compound  symmetry  system  method  remark  result
triclinic Ba3(VO)2(PO4)4  P-1  Si_V  r2SCAN with HSE06 band edges  -  transition level above valence band (+1/0) 0.87 eV; transition level below conduction band (+1/0) 2.35 eV; transition level above valence band (0/-1) 2.34 eV; transition level below conduction band (0/-1) 0.88 eV
Cs (110) (Im-3m) contact on B (11-20) (R-3m), fit 2  -  -  r2SCAN+rVV10 with HSE06 band edges  this method failed a lab check: a barrier's change between two metals on one substrate  electron barrier 1.96 eV; hole barrier 0.0962 eV
InGaSb2 (112) (P-4m2) [zincblende (110)]/HfO2 (110) (Fm-3m) interface  -  -  r2SCAN+rVV10  -  work of separation 0.924 J/m²; shortest distance across 1.84 Å; interface dipole 1.71 eV
triclinic In3Sn3Bi  P-1  -  HSE06 hybrid DFT  -  theoretical band gap 0.0 eV